Simulation summary

Sm3Pd3Sb4 (I-43d) was studied in r²SCAN (remark: 4f moments left out), where its total magnetic moment equals 0.00 μB/formula unit.
Co2Pt3 (I4/mmm) was studied in PBEsol, where its net moment equals 4.92 μB/formula unit.
Within LDA, LiVPO5 (Aem2) (remark: another spin order may be lower) is found to have a magnetic moment of 1.00 μB/formula unit.
CaPbW2O8 (I-4) was studied in r²SCAN, where its net magnetisation equals 0.00 μB per formula unit.
Within r²SCAN, VMnRuRh (F-43m) is found to have a magnetic moment of 4.90 μB per formula unit.
Within r²SCAN, CeMg8Zn (Cm) (remark: the magnetic order is undecided) is found to have a net moment of 0.00 μB/formula unit.
CsBaCl3 (Imma) was studied in PBE, where its net magnetic moment equals 0.00 μB per formula unit.
Ba2LaSbO6 (C2/m) was studied in PBE, where its total spin moment per formula unit equals 0.00 μB.